Simulation summary

1. BaIrN [P42/mmc, tetragonal]: r²SCAN DOS at the Fermi level 0.33 per eV per atom
2. Co2WGa [P4/mmm, tetragonal]: r²SCAN DOS at the Fermi level 0.32 per eV per atom